Calculated properties

Pt1 Sb1 Se1 (space group R3) by r²SCAN → magnetic moment per atom 0.00 μB per atom
Ca1 H2 S2 (space group P-3m1) by r²SCAN+rVV10 → magnetic moment per atom 0.00 μB per atom
Ag1 Ba1 Ga1 (space group P-6m2) by r²SCAN+rVV10 → magnetic moment per atom 0.00 μB per atom
Br9 Cs3 W2 (space group R3m) by r²SCAN+rVV10 → magnetic moment per atom 0.00 μB per atom
Sr2Mg17 (space group R-3m) by GGA-PBEsol → magnetic moment per atom 0.00 μB per atom
ordered Mg0.5Zn0.5Au (space group Fm-3m) by GGA-PBE → magnetic moment per atom 0.00 μB per atom
Sr2BrCl3 (space group Pn-3m) by r²SCAN+rVV10 → magnetic moment per atom 0.00 μB per atom
Cu1 Na1 S2 Zn1 (space group P3m1) by HSEsol → magnetic moment per atom 0.00 μB per atom
As1 N1 Se2 Th1 (space group P21/m) by r²SCAN → magnetic moment per atom 0.00 μB per atom
TlZnS2 (space group P-3m1) by r²SCAN+rVV10 → magnetic moment per atom 0.00 μB per atom
Ge1 Mg1 Mn1 (space group F-43m) by r²SCAN → magnetic moment per atom 0.00 μB per atom
ZnFe2O2F4 (space group C2/m) by r²SCAN+rVV10 → magnetic moment per atom 0.56 μB per atom
Sr2YbTaO6 (space group P21/c) by r²SCAN → magnetic moment per atom 0.00 μB per atom
Br4 K1 O1 Ta1 (space group C2) by HSE06+D3 → magnetic moment per atom 0.00 μB per atom
PBr3Cl14 (space group R3) by r²SCAN+D3 → magnetic moment per atom 0.00 μB per atom
MgGaF3 (space group R3m) by r²SCAN+rVV10 → magnetic moment per atom 0.00 μB per atom
V2OBr2 (space group I4/mmm) by r²SCAN+U+rVV10 → magnetic moment per atom 0.00 μB per atom
ordered Mg0.5Zn0.5Te0.5Se0.5 (space group Cc) by HSEsol → magnetic moment per atom 0.00 μB per atom
Co2 Fe1 (space group I4/mmm) by r²SCAN → magnetic moment per atom 2.19 μB per atom
LiSrSnSi (space group Cmcm) by r²SCAN → magnetic moment per atom 0.00 μB per atom
Al1 Cl3 I1 K1 (space group Pnma) by r²SCAN → magnetic moment per atom 0.00 μB per atom
F13 Hf2 Tl5 (space group P2/m) by GGA-PBE → magnetic moment per atom 0.00 μB per atom
Mg1 Na1 Sn1 (space group P63/mmc) by r²SCAN+rVV10 → magnetic moment per atom 0.00 μB per atom
Cd1 In2 P3 Rb1 (space group Ama2) by r²SCAN → magnetic moment per atom 0.00 μB per atom